DFT results

According to HSEsol, Li4MgPtS4 (space group C2/m, No. 12) has a net magnetic moment per formula unit of 0.00 μB. According to DFT (r2SCAN), LiY2CuSe4 (space group P21/c, No. 14) has a net moment of 0.00 μB/formula unit. At the DFT (r2SCAN) level, RhSCl (space group P63mc, No. 186) shows a net magnetic moment of 0.00 μB per formula unit. At the DFT (r2SCAN) level, GdRh3 (space group P63/mmc) shows a net moment per formula unit of 7.0 μB. At the SCAN+rVV10 level, CoBa2I6 (space group C2/m) (remark: another spin order may be lower) shows a magnetic moment of 3.00 μB/formula unit. At the hybrid DFT (HSE06) level, Li3CeSb2 (space group P-3m1) (remark: other calculations of this phase find no net moment) shows a magnetic moment of 1.00 μB per formula unit. At the PBE+U level, NaMgCrF6 (space group P321, No. 150) (remark: another spin order may be lower) shows a total magnetic moment per formula unit of 3.00 μB. According to r2SCAN+rVV10, RbYI3 (space group P6322, No. 182) has a magnetic moment of 0.00 μB/formula unit. According to r2SCAN+U, vanadium pentoxide (space group P4/nmm, No. 129) has a magnetic moment per formula unit of 0.00 μB. According to r2SCAN+rVV10, Er2HgS4 (space group Fd-3m, No. 227) (remark: 4f moments left out) has a net magnetic moment of 0.00 μB per formula unit. According to r2SCAN+U, CoNpF6 (space group C2/m, No. 12) has a total spin moment of 0.00 μB per formula unit. According to DFT (r2SCAN), TiVO4 (space group Pmn21, No. 31) has a net moment per formula unit of 1.00 μB. At the DFT (r2SCAN) level, Cs2V3O8 (space group P4bm, No. 100) (remark: the magnetic order is undecided) shows a magnetic moment of 1.00 μB per formula unit. At the DFT (r2SCAN) level, Tl2Cr4O9 (space group P-3c1) (remark: another spin order may be lower) shows a net moment per formula unit of 12.0 μB. At the DFT (r2SCAN) level, VCrNi12In2 (space group I4/mmm) (remark: another spin order may be lower) shows a total spin moment of 1.66 μB/formula unit. At the DFT (r2SCAN) level, Zr3Ni12In (space group P-4m2, No. 115) (remark: the magnetic order is undecided) shows a total spin moment of 0.73 μB/formula unit. At the DFT (r2SCAN) level, HfNbTe4 (space group P2/m, No. 10) (remark: the magnetic order is undecided) shows a magnetic moment of 0.97 μB/formula unit. According to DFT (r2SCAN), LiAgCoF6 (space group P42nm) has a total spin moment of 0.00 μB/formula unit. According to DFT (r2SCAN), RhIr3 (space group I4/mmm, No. 139) has a total spin moment of 0.00 μB/formula unit. According to r2SCAN+rVV10, K2BaNpSe4 (space group P2/m, No. 10) has a magnetic moment per formula unit of 3.00 μB. According to r2SCAN+rVV10, Sc(AsF6)F2 (space group P21) has a total magnetic moment of 0.00 μB per formula unit. At the DFT (PBE) level, K3NbSe4 (space group I-43m) shows a total magnetic moment per formula unit of 0.00 μB. According to DFT (r2SCAN), Sc2CoRu (space group Fm-3m, No. 225) has a total spin moment of 0.00 μB per formula unit. According to DFT (r2SCAN), TiCrB3 (space group Cmcm) has a total spin moment of 0.00 μB/formula unit. At the DFT (r2SCAN) level, La10Dy2Al3Sn (space group Pmm2) (remark: 4f moments left out) shows a net magnetic moment of 0.00 μB per formula unit. At the PBE+U level, EuIr2Pb2 (space group P4/nmm) (remark: another spin order may be lower) shows a magnetic moment per formula unit of 7.08 μB. According to r2SCAN+rVV10, RaB2O4 (space group C2/m, No. 12) has a total magnetic moment per formula unit of 0.00 μB. At the DFT (r2SCAN) level, Er5Rh2O12 (space group C2/m, No. 12) (remark: 4f moments left out; the magnetic order is undecided) shows a net magnetic moment of 3.00 μB per formula unit. At the GAM level, Co2Pd6Ni (space group Fmmm, No. 69) shows a net moment per formula unit of 6.99 μB. At the SCAN level, antifluorite sodium oxide shows a net moment per formula unit of 0.00 μB. According to r2SCAN+U, NaFe4Nb3O12 (space group P1, No. 1) has a magnetic moment per formula unit of 0.00 μB. According to DFT (r2SCAN), K2Hf9N12 (space group C2/m) has a total magnetic moment of 0.00 μB per formula unit.